DFT results

We ran r2SCAN on Ti₃CdC (space group Pm-3m) and found that its wavenumber of the lowest-lying optical phonon at the Brillouin zone centre (negative if imaginary) is 162.5 cm⁻¹, its electron-phonon coupling constant λ is 0.295 and its electron MFP at room temperature is 4.427 nm.
We ran PET-MAD-S 1.6 (machine-learned potential) on BeZnSeTe (space group P3m1) and found that its wavenumber of the lowest-lying optical phonon at the Brillouin zone centre (negative if imaginary) is 63.93 cm⁻¹, its mean κ_lat (T = 300 K) is 20.20 W m-1 K-1, its κph(300 K) perpendicular to the c axis is 21.68 W m-1 K-1, its lattice thermal conductivity κL along c at room temperature is 17.22 W m-1 K-1 and its lattice thermal conductivity (κxx + κyy + κzz)/3 at room temperature with one isotope per element is 21.91 W m-1 K-1.
We ran LDA on Ir2CuAl (space group P4/mmm) and found that its wavenumber of the lowest-lying optical phonon at the Brillouin zone centre (negative if imaginary) is 74.28 cm⁻¹.
When AgZn (space group Fd-3m) is calculated with PBEsol, the wavenumber of the lowest-lying optical phonon at the Brillouin zone centre (negative if imaginary) is 116.3 cm⁻¹.